[r²SCAN+rVV10] rhombohedral ordered InP0.4As0.6 [#160]: unit cell volume (hexagonal axes) = 811.2 Å³, number of atoms in the cell = 30, volume per atom = 27.04 Å³
[PET-OMAD-S (machine-learned potential)] SrTaP2O8 [C2/m]: unit cell volume (24 atoms) = 325.8 Å³